DFT results

crystal	symmetry	theory	remark	result
TaAg3	No. 221	PBE	-	unit cell volume (Z = 1) 72.27 Å³; volume per atom 18.07 Å³
SrTaN2	No. 166	BEEF-vdW	-	unit cell volume (hexagonal axes, Z = 3) 161.6 Å³
copper nitride	No. 221	TPSSh	-	unit cell volume (4 atoms) 55.26 Å³; volume per atom 13.82 Å³
Y2Cu2Sn	No. 10	r²SCAN+D3(BJ)-ATM	-	unit cell volume 104.7 Å³; number of atoms in the cell 5
BaPtSi3	No. 107	PET-MAD-S 1.6 (machine-learned potential)	-	unit cell volume (Z = 2) 197.3 Å³
alpha-ThSi2-type lanthanum disilicide	-	RPBE	-	unit cell volume 267.1 Å³; number of atoms in the cell 12
Ca4ZnO5	No. 79	r²SCANh	-	unit cell volume 259.4 Å³; number of atoms in the cell 20
antifluorite lithium sulfide	No. 225	PBE	-	unit cell volume 185.7 Å³; number of formula units Z 4
monoclinic hafnium oxide	-	PET-OMATPES (a learned potential that was trained on r²SCAN), at its own relaxed structure and not DFT's	-	unit cell volume (12 atoms) 136.4 Å³; volume per atom 11.37 Å³
gallium(III) selenide	No. 169	r2SCAN	-	unit cell volume (Z = 6) 760.8 Å³
AuSnBi	P-43m	PBEsol	-	unit cell volume 317.5 Å³; number of formula units Z 4
1T-zirconium diselenide	No. 164	r²SCAN+rVV10	-	unit cell volume 76.86 Å³; number of atoms in the cell 3
KLaTi2O6	I-42m	r2SCAN	-	unit cell volume (20 atoms) 238.1 Å³; volume per atom 11.91 Å³
CaAl2Ge2	No. 12	HSE06	-	unit cell volume (Z = 2) 216.8 Å³; volume per atom 21.68 Å³
1T-TiSe2	P-3m1	rev-vdW-DF2	-	unit cell volume 64.19 Å³; number of atoms in the cell 3
RbGaSi3O8	No. 2	r2SCAN	-	unit cell volume 382.7 Å³; number of atoms in the cell 26; volume per atom 14.72 Å³
FeCo3Ga4	No. 123	rVV10	doubtful	unit cell volume (8 atoms) 98.78 Å³; volume per atom 12.35 Å³
W3MoS2Se6	No. 156	GFN1-xTB (tight binding)	-	unit cell volume 221.5 Å³; number of formula units Z 1
Rh4Cu	No. 87	r2SCAN	-	unit cell volume 133.5 Å³; number of atoms in the cell 10; volume per atom 13.35 Å³
LiYS2	Cmmm	HSE06	-	unit cell volume 491.8 Å³; number of atoms in the cell 24; volume per atom 20.49 Å³
Cs2OsO2F4	C2/m	SevenNet-l3i5 (machine-learned potential)	-	unit cell volume (Z = 2) 361.2 Å³
Ti16Ge8O47Te	No. 1	HSEsol	-	unit cell volume 1390 Å³; number of atoms in the cell 72
Ti2MoP2	No. 127	r2SCAN	-	unit cell volume 141.0 Å³; number of atoms in the cell 10; volume per atom 14.10 Å³
Ca2(SO4)(OH)2	No. 15	r2SCAN	-	unit cell volume (Z = 4) 551.3 Å³